DFT results

1. Sc3AsTe2 (C2/m, No. 12), anion: As: r²SCAN energy of hydrolysis to AsH3 -1.19 eV per H₂O